Y2ZrN3 (I4/mmm); r²SCAN; electric field gradient V_zz at Y 3.06 ×10²¹ V/m²; Y quadrupolar asymmetry parameter η_Q 0.00; electric field gradient V_zz at Zr -9.18 ×10²¹ V/m²; Zr quadrupolar asymmetry parameter η_Q 0.00; magnitude of e²qQ/h at the Zr site 39.1 MHz; highest nuclear quadrupole resonance frequency of zirconium 11.7 MHz
TiMnNaS4 (P2/m); r²SCAN; electric field gradient V_zz at Na -0.73 ×10²¹ V/m²; Na quadrupolar asymmetry parameter η_Q 0.35; magnitude of e²qQ/h at the Na site 1.83 MHz; highest nuclear quadrupole resonance frequency of sodium 0.934 MHz; electric field gradient V_zz at Mn 1.68 ×10²¹ V/m²; Mn quadrupolar asymmetry parameter η_Q 0.26
GaZr2Hf (P4/mmm); r²SCAN; electric field gradient V_zz at Hf -7.16 ×10²¹ V/m²; Hf quadrupolar asymmetry parameter η_Q 0.00; magnitude of e²qQ/h at the Hf site 583 MHz; highest nuclear quadrupole resonance frequency of hafnium 125 MHz; electric field gradient V_zz at Zr -1.56 ×10²¹ V/m²; Zr quadrupolar asymmetry parameter η_Q 0.24
spinel MgY2Te4; r²SCAN+rVV10; electric field gradient V_zz at Y 1.22 ×10²¹ V/m²; Y quadrupolar asymmetry parameter η_Q 0.00; electric field gradient V_zz at Mg 0.00 ×10²¹ V/m²; electric field gradient V_zz at Te 10.0 ×10²¹ V/m²; Te quadrupolar asymmetry parameter η_Q 0.00
AlGd3O6 (Cmc21); r²SCAN; electric field gradient V_zz at Al -1.34 ×10²¹ V/m²; Al quadrupolar asymmetry parameter η_Q 0.44; magnitude of e²qQ/h at the Al site 4.73 MHz; highest nuclear quadrupole resonance frequency of aluminum 1.37 MHz
IrRhRuMo (Pmmm); r²SCAN; electric field gradient V_zz at Mo 1.07 ×10²¹ V/m²; magnitude of e²qQ/h at the Mo site 0.568 MHz; highest nuclear quadrupole resonance frequency of molybdenum 0.160 MHz; electric field gradient V_zz at Ru -2.20 ×10²¹ V/m²; Ru quadrupolar asymmetry parameter η_Q 0.67
RuMg3Sc4 (P4/mmm); r²SCAN; electric field gradient V_zz at Ru 3.63 ×10²¹ V/m²; Ru quadrupolar asymmetry parameter η_Q 0.00; magnitude of e²qQ/h at the Ru site 40.3 MHz; highest nuclear quadrupole resonance frequency of ruthenium 12.1 MHz
AgBa6I5 (C2/m); r²SCAN+rVV10; electric field gradient V_zz at Ag -2.08 ×10²¹ V/m²; Ag quadrupolar asymmetry parameter η_Q 0.30
AgCaSb2 (P4/nmm); r²SCAN+rVV10; electric field gradient V_zz at Ca 0.60 ×10²¹ V/m²; Ca quadrupolar asymmetry parameter η_Q 0.00; magnitude of e²qQ/h at the Ca site 0.594 MHz; highest nuclear quadrupole resonance frequency of calcium 0.127 MHz; electric field gradient V_zz at Ag 0.72 ×10²¹ V/m²; Ag quadrupolar asymmetry parameter η_Q 0.00
PtRhGe4 (C2/c); r²SCAN; electric field gradient V_zz at Rh -2.06 ×10²¹ V/m²
Mo3N2 (R-3c); r²SCAN; electric field gradient V_zz at Mo 4.48 ×10²¹ V/m²; Mo quadrupolar asymmetry parameter η_Q 0.74; magnitude of e²qQ/h at the Mo site 2.38 MHz; highest nuclear quadrupole resonance frequency of molybdenum 0.658 MHz; electric field gradient V_zz at N -0.21 ×10²¹ V/m²; N quadrupolar asymmetry parameter η_Q 0.00
europium(II) metaborate (EuB2O4) (Pbcn); r²SCAN; electric field gradient V_zz at Eu 3.25 ×10²¹ V/m²; Eu quadrupolar asymmetry parameter η_Q 0.56; magnitude of e²qQ/h at the Eu site 70.9 MHz; highest nuclear quadrupole resonance frequency of europium 20.2 MHz; electric field gradient V_zz at B 2.51 ×10²¹ V/m²; B quadrupolar asymmetry parameter η_Q 0.53
C12H14N2O4SZn (P-1); r²SCAN+rVV10; electric field gradient V_zz at Zn -3.05 ×10²¹ V/m²; Zn quadrupolar asymmetry parameter η_Q 0.39; magnitude of e²qQ/h at the Zn site 8.99 MHz; highest nuclear quadrupole resonance frequency of zinc 2.62 MHz; electric field gradient V_zz at S -21.1 ×10²¹ V/m²; S quadrupolar asymmetry parameter η_Q 0.02
ZnIr4La2As3 (P-4m2); r²SCAN; electric field gradient V_zz at La 2.57 ×10²¹ V/m²; La quadrupolar asymmetry parameter η_Q 0.37; magnitude of e²qQ/h at the La site 12.8 MHz; highest nuclear quadrupole resonance frequency of lanthanum 2.70 MHz; Zn quadrupolar asymmetry parameter η_Q 0.00
GeSb3Te6 (P21/m); r²SCAN+rVV10; electric field gradient V_zz at Ge -3.95 ×10²¹ V/m²; Ge quadrupolar asymmetry parameter η_Q 0.16; magnitude of e²qQ/h at the Ge site 18.7 MHz; highest nuclear quadrupole resonance frequency of germanium 3.11 MHz
CaY6Se8 (Fm-3m); r²SCAN+rVV10; electric field gradient V_zz at Ca 0.00 ×10²¹ V/m²; electric field gradient V_zz at Y 0.80 ×10²¹ V/m²; Y quadrupolar asymmetry parameter η_Q 0.64
Sr2Ag12Al5 (R-3m); r²SCAN; electric field gradient V_zz at Sr 2.93 ×10²¹ V/m²; Sr quadrupolar asymmetry parameter η_Q 0.00; magnitude of e²qQ/h at the Sr site 21.6 MHz; highest nuclear quadrupole resonance frequency of strontium 3.60 MHz
Au6Sr2SiAs (Pmmn); r²SCAN; electric field gradient V_zz at Sr -2.49 ×10²¹ V/m²; Sr quadrupolar asymmetry parameter η_Q 0.67; magnitude of e²qQ/h at the Sr site 18.4 MHz; highest nuclear quadrupole resonance frequency of strontium 2.95 MHz; electric field gradient V_zz at Si 1.12 ×10²¹ V/m²
LiGa(SeO3)2 (I-42d); r²SCAN; electric field gradient V_zz at Li 0.139 ×10²¹ V/m²; Li quadrupolar asymmetry parameter η_Q 0.17; magnitude of e²qQ/h at the Li site 0.135 MHz; highest nuclear quadrupole resonance frequency of lithium 0.068 MHz; electric field gradient V_zz at Ga -1.04 ×10²¹ V/m²; Ga quadrupolar asymmetry parameter η_Q 0.59
Be2YbH6 (P-1); r²SCAN; electric field gradient V_zz at Be 0.61 ×10²¹ V/m²; Be quadrupolar asymmetry parameter η_Q 0.19; magnitude of e²qQ/h at the Be site 0.783 MHz; highest nuclear quadrupole resonance frequency of beryllium 0.394 MHz
OsCoSrO6 (P312); r²SCAN+U; electric field gradient V_zz at Sr -2.37 ×10²¹ V/m²; Sr quadrupolar asymmetry parameter η_Q 0.01; magnitude of e²qQ/h at the Sr site 17.5 MHz; highest nuclear quadrupole resonance frequency of strontium 2.92 MHz; electric field gradient V_zz at Co 1.78 ×10²¹ V/m²
Ag2TeSe2S (Cc); r²SCAN+rVV10; electric field gradient V_zz at Te -18.0 ×10²¹ V/m²; Te quadrupolar asymmetry parameter η_Q 0.58; electric field gradient V_zz at S 17.2 ×10²¹ V/m²; S quadrupolar asymmetry parameter η_Q 0.05; magnitude of e²qQ/h at the S site 28.9 MHz; highest nuclear quadrupole resonance frequency of sulfur 14.5 MHz
BaMnB2O6 (R-3); r²SCAN+U; electric field gradient V_zz at O 8.22 ×10²¹ V/m²; O quadrupolar asymmetry parameter η_Q 0.83; magnitude of e²qQ/h at the O site 5.09 MHz; highest nuclear quadrupole resonance frequency of oxygen 1.38 MHz
CsKAuF6 (Cm); r²SCAN; electric field gradient V_zz at Cs -1.70 ×10²¹ V/m²; Cs quadrupolar asymmetry parameter η_Q 0.30; magnitude of e²qQ/h at the Cs site 0.141 MHz; highest nuclear quadrupole resonance frequency of cesium 0.030 MHz; electric field gradient V_zz at K 0.51 ×10²¹ V/m²; K quadrupolar asymmetry parameter η_Q 0.92
La4SeBr5 (C2/m); r²SCAN+rVV10; electric field gradient V_zz at Se 2.73 ×10²¹ V/m²; Se quadrupolar asymmetry parameter η_Q 0.02
TaMnSr2O6 (I4/mmm); r²SCAN+U; electric field gradient V_zz at Sr 1.20 ×10²¹ V/m²; Sr quadrupolar asymmetry parameter η_Q 0.00; magnitude of e²qQ/h at the Sr site 8.86 MHz; highest nuclear quadrupole resonance frequency of strontium 1.48 MHz; electric field gradient V_zz at Mn -4.40 ×10²¹ V/m²; Mn quadrupolar asymmetry parameter η_Q 0.00
Sc3CSb (Cmcm); r²SCAN; electric field gradient V_zz at C -0.37 ×10²¹ V/m²; C quadrupolar asymmetry parameter η_Q 0.96; electric field gradient V_zz at Sb 14.0 ×10²¹ V/m²; Sb quadrupolar asymmetry parameter η_Q 0.49; magnitude of e²qQ/h at the Sb site 184 MHz; highest nuclear quadrupole resonance frequency of antimony 52.9 MHz
CuTeF6 (Cc); r²SCAN+U; electric field gradient V_zz at Cu -16.8 ×10²¹ V/m²; Cu quadrupolar asymmetry parameter η_Q 0.44; magnitude of e²qQ/h at the Cu site 89.1 MHz; highest nuclear quadrupole resonance frequency of copper 46.0 MHz; electric field gradient V_zz at Te -34.9 ×10²¹ V/m²; Te quadrupolar asymmetry parameter η_Q 0.13
C5H6AgN3O2 (Fdd2); r²SCAN+rVV10; electric field gradient V_zz at Ag -18.8 ×10²¹ V/m²; Ag quadrupolar asymmetry parameter η_Q 0.18
In3Ni2Sr3 (C2/m); r²SCAN; electric field gradient V_zz at Ni 2.89 ×10²¹ V/m²; Ni quadrupolar asymmetry parameter η_Q 0.17; magnitude of e²qQ/h at the Ni site 11.3 MHz; highest nuclear quadrupole resonance frequency of nickel 5.69 MHz
W2V2Nb3 (C2/m); r²SCAN; electric field gradient V_zz at V 1.34 ×10²¹ V/m²; V quadrupolar asymmetry parameter η_Q 0.19; magnitude of e²qQ/h at the V site 1.69 MHz; highest nuclear quadrupole resonance frequency of vanadium 0.360 MHz; electric field gradient V_zz at W 6.17 ×10²¹ V/m²; W quadrupolar asymmetry parameter η_Q 0.12
SnTi3CN (P-3m1); r²SCAN; electric field gradient V_zz at Sn -27.7 ×10²¹ V/m²; Sn quadrupolar asymmetry parameter η_Q 0.00; electric field gradient V_zz at C 0.38 ×10²¹ V/m²; C quadrupolar asymmetry parameter η_Q 0.00; electric field gradient V_zz at N -0.12 ×10²¹ V/m²; N quadrupolar asymmetry parameter η_Q 0.00